Calculated properties

[r²SCAN] Ga4In3P5As2 [R3m]: unit cell volume (hexagonal axes, 42 atoms) = 977.8 Å³
[r²SCAN] BaLa2NbN4F [I4/mcm]: unit cell volume (36 atoms) = 599.0 Å³
[mBEEF] Mg2Ta2Ti [I4/mmm]: unit cell volume (10 atoms) = 183.6 Å³
[LDA] Ta5Ge3B [P63/mcm]: unit cell volume (Z = 2) = 263.2 Å³
[r2SCANh] monocalcium aluminate (CaAl2O4) [Fd-3m]: unit cell volume (56 atoms) = 598.1 Å³, volume per atom = 10.68 Å³
[HSE06] PbTi2O5 [Pmmn]: unit cell volume (16 atoms) = 227.2 Å³
[r²SCAN] Ca2IrPt3Ge4 [P-4m2]: unit cell volume = 183.5 Å³, number of formula units Z = 1
[PET-MAD-S 1.6+D3(BJ) (machine-learned potential)] CsHg2TlSe4 [I222]: unit cell volume (Z = 2) = 546.6 Å³
[PBEsol] Cd2Al3 [P-3m1]: unit cell volume = 104.2 Å³, number of formula units Z = 1, volume per atom = 20.84 Å³
[PBE] NaCl-type aluminum arsenide: unit cell volume = 149.7 Å³, number of atoms in the cell = 8, volume per atom = 18.71 Å³
[PBEsol] Gd3CuO6 [P-1]: unit cell volume (Z = 1) = 130.8 Å³
[r²SCAN] 1T-Li2NiO2: unit cell volume = 41.30 Å³, number of atoms in the cell = 5
[PBE] Zr3MnNi2Ge6 [Immm]: unit cell volume = 758.4 Å³, number of atoms in the cell = 48
[PBEsol] ordered SbTeSe0.25S0.75 [P1]: unit cell volume (12 atoms) = 339.7 Å³
[PBE] TaNb4Si3 [I4/mcm]: unit cell volume = 518.4 Å³, number of atoms in the cell = 32
[r²SCAN] MoWO5 [Amm2]: unit cell volume = 183.3 Å³, number of formula units Z = 2
[r²SCAN] Dy5Ga3 [I4/mcm]: unit cell volume = 813.1 Å³, number of formula units Z = 4
[revTPSS] YTi2N3 [I4/mmm]: unit cell volume (Z = 2) = 134.9 Å³
[r²SCAN] MgNiO3 [R-3]: unit cell volume (hexagonal axes) = 278.5 Å³, number of atoms in the cell = 30, volume per atom = 9.285 Å³
[mBEEF] BaSnTe2 [R-3m]: unit cell volume (hexagonal axes) = 461.1 Å³, number of atoms in the cell = 12
[r²SCAN] ordered W0.25Mo0.75Fe2 [P3m1]: unit cell volume = 156.0 Å³, number of atoms in the cell = 12
[HSE06] Zr2Mo3Ni [R-3m]: unit cell volume (hexagonal axes) = 304.7 Å³, number of formula units Z = 3
[PET-OMAD-S (machine-learned potential)] BeZnTe2 [P-4m2]: unit cell volume = 99.86 Å³, number of atoms in the cell = 4, volume per atom = 24.96 Å³
[r²SCAN] Ca5Pd6Ge6 [Im-3m]: unit cell volume = 675.9 Å³, number of atoms in the cell = 34